DFT results

| Compound | Space group | Method | Result |
|---|---|---|---|
| PbCd$_4$S$_5$ | I4/mmm | PBEsol | unit-cell volume (20 atoms) 419.3 Å³ |
| CaPbH$_4$ | P-6m2 | PET-OMat-S (machine-learned potential) | volume of the unit cell (Z = 1) 72.54 Å³ |
| SnGe3 | R-3 | PBEsol | unit cell volume (hexagonal axes) 560.1 Å³; number of atoms in the cell 24; volume per atom 23.34 Å³ |
| Ga$_6$Al$_2$SbAs$_7$ | P3m1 | MACE-MPA-0 (machine-learned potential) | unit cell volume (16 atoms) 389.1 Å³ |
| orthorhombic La$_4$Ni$_3$O$_{10}$ | Cmce | r2SCAN+rVV10 | cell volume V 819.4 Å³; number of formula units Z 4; volume per atom 12.05 Å³ |
| YZnNS | R-3m | r2SCAN+D3(BJ) | unit cell volume (hexagonal axes) 417.8 Å³; number of formula units Z 6 |
| Ca2Fe2O7 | Fd-3m | r2SCAN+U | conventional cell volume (Z = 8) 978.6 Å³ |
| rhombohedral perovskite LaAlO$_3$ | - | PBE | unit-cell volume (hexagonal axes) 336.2 Å³; number of atoms in the cell 30; volume per atom 11.21 Å³ |
| TiFe$_3$Al$_2$ | P4/mmm | EAM (force field) | unit cell volume 82.49 Å³; number of formula units Z 1 |
| MgSn2As2 | R-3m | r2SCAN | unit cell volume (hexagonal axes, Z = 3) 361.6 Å³ |
| NaLi3C2O6 | C2/m | PBEsol | volume of the unit cell 248.3 Å³; number of formula units Z 2; volume per atom 10.35 Å³ |
| Ga3N2As | P3m1 | PBEsol | unit-cell volume 88.06 Å³; number of formula units Z 1 |